r2SCAN+rVV10 gives Cs2Au2Se3 [C2/c] a calculated least direct gap of 1.59 eV.
HSE06 predicts that Ba2HgWO6 [I4/m] has a calculated least direct gap of 3.78 eV, a density of 8.38 g/cm³ and an energy above competing phases of 79 meV/atom.
HSE06 gives Li3AuS2 [Ibam] a calculated least direct gap of 2.75 eV.
HSE06 gives trigonal magnesium arsenide a calculated least direct gap of 1.69 eV, a density of 3.49 g/cm³ and an energy above competing phases of 22 meV/atom. When Mg3As2 (cubic, Ia-3) is measured, the band gap is 2.6 eV. When Mg3As2 (phase not stated) is measured, the density is 3.15 g/cm³ (298 K).
HSEsol gives Cu2HgSI2 [Cmc21] a calculated least direct gap of 1.83 eV, a density of 6.51 g/cm³ and an energy above competing phases of -2 meV/atom.
r²SCAN gives CaTi2O5 [Cmcm] a calculated least direct gap of 3.42 eV.
r²SCAN gives Li6PdBr8 [I4/mmm] (non-spin-polarized) a calculated least direct gap of 0.92 eV.
HSE06 gives Li2ZnSe2 [P2/m] a calculated least direct gap of 2.86 eV.